First-principles data

With r2SCAN+rVV10, we obtain for the potassium sodium yttrium chloride K2NaYCl6 [No. 14] an energy above the convex hull of 12 meV per atom, an atomization energy per atom of 3.99 eV per atom and a volumetric mass density of 2.44 g/cm^3. Calculations on Pb3I4Br2 [No. 166] with r2SCAN+rVV10 yield an electron effective mass mn* (density of states) of 0.65 m0, a NC (300 K) of 1.3e+19 cm^-3, an energy offset of the second conduction band from the first of 0.10 eV, a hole mass of 3.9 m0, a valence-band density-of-states effective mass of 8.1 m0 and a Nv at 300 K of 5.8e+20 cm^-3. With r2SCAN, we obtain for MgInSn4 intermetallic [No. 14] an ε″ (interband, 3 eV) of 8.8 and an ε″ (interband, 5 eV) of 1.9. With HSE06, we obtain for a defect pair of a vacant Sn site and substitutional K on the Sn site in alpha-tin monoxide a net spin moment at charge -3 of 0 μB.